First-principles data

compound, symmetry, method, result
Ag2P2O7, C2/m, r2SCAN, VB1–VB2 splitting in the spin channel of the VBM 0.01 eV
Na2FeCl4, Pbam, r²SCAN+U, VB1–VB2 splitting in the spin channel of the VBM 0.61 eV
Ni2V2O7, C2/m, r²SCAN+U, VB1–VB2 splitting in the spin channel of the VBM 0.03 eV
CsOsWO6, Imma, r2SCAN, VB1–VB2 splitting in the spin channel of the VBM 0.05 eV
MnScWO6, P42nm, r²SCAN+U, VB1–VB2 splitting in the spin channel of the VBM 0.00 eV
NaOs2Br8, P-1, r²SCAN+rVV10, VB1–VB2 splitting in the spin channel of the VBM 0.12 eV
PbSb2O6-type MnSb2O6, -, r²SCAN+U, VB1–VB2 splitting in the spin channel of the VBM 0.00 eV
CsLiGd2S4, Cmcm, r²SCAN+rVV10, VB1–VB2 splitting in the spin channel of the VBM 0.00 eV
Fr2AmTe3O12, R-3m, r2SCAN, VB1–VB2 splitting in the spin channel of the VBM 0.00 eV
Fr2TlPdF6, Fm-3m, r2SCAN, VB1–VB2 splitting in the spin channel of the VBM 1.56 eV
Cs2BaNpF8, I-4m2, r2SCAN, VB1–VB2 splitting in the spin channel of the VBM 0.00 eV; energy separation between the spin-up and spin-down valence-band maxima 2.48 eV
Na4UMo4O16, I41/a, r²SCAN+U, VB1–VB2 splitting in the spin channel of the VBM 0.00 eV; energy separation between the spin-up and spin-down valence-band maxima 1.92 eV